Computed values

SrAgZn$_{2}$In (#44) was studied in r²SCAN, where its Sr 4d PDOS at E$_{F}$ (states/eV/Sr atom) equals 0.77, its Ag 4d PDOS at E$_{F}$ (states/eV/Ag atom) equals 0.050, its Zn 3d PDOS at E$_{F}$ (states/eV/Zn atom) equals 0.008, its In 5s PDOS at E$_{F}$ (states/eV/In atom) equals 0.052 and its In 5p PDOS at E$_{F}$ (states/eV/In atom) equals 0.69.

Within r²SCAN, Ga$_{5}$N$_{3}$Sb$_{2}$ (#160) is found to have a N(E) within ~0.2 eV of E$_{F}$ of 0.214 states/eV per atom.

The point defect F$_\text{S}$ in ordered Cd$_{0.25}$Zn$_{0.75}$S (#215) was studied in r²SCAN with HSE06 band edges (remark: further charges may be stable), where its (+1/−1) thermodynamic transition level above the valence band edge equals 2.30 eV and its (+1/−1) thermodynamic transition level below the conduction band edge equals 0.64 eV.

Conduction electrons in silver metagermanate (Ag$_{2}$GeO$_{3}$) (#36) was studied in HSE06 + SOC, where its 600 K Seebeck coefficient when doped to 1e+18 carriers per cubic centimeter equals -455 μV/K, its 600 K Seebeck coefficient when doped to 1e+19 carriers per cubic centimeter equals -261 μV/K and its 600 K Seebeck coefficient when doped to 1e+20 carriers per cubic centimeter equals -98 μV/K.

Within r²SCAN, the (0001) surface of LiLaTe$_{2}$ (#166) is found to have a surface ionization potential (IP) of 4.95 eV.

C$_{11}$H$_{10}$Br$_{2}$N$_{4}$ (#15) was studied in r²SCAN+rVV10, where its C 2p orbital occupancy per atom equals 2.7, its barycentre of the filled part of the C 2p band referenced to the valence band edge E$_{v}$ equals -5.73 eV, its H 1s orbital occupancy per atom equals 0.7, its barycentre of the filled part of the H 1s band referenced to the valence band edge E$_{v}$ equals -6.61 eV, its N 2p orbital occupancy per atom equals 3.6 and its barycentre of the filled part of the N 2p band referenced to the valence band edge E$_{v}$ equals -4.69 eV.

Within HSE06, CdBeSe$_{2}$ (#122) is found to have a theoretical minimum direct band gap of 2.81 eV and a theoretical band gap in the presence of spin-orbit coupling of 2.69 eV.

P-3m1 PtTe2(0001) on C2/c LaNbO4(22-1) was studied in r²SCAN+rVV10, where its d$_{min}$ (film–substrate) equals 2.74 Å and its interface dipole potential equals 0.0681 eV.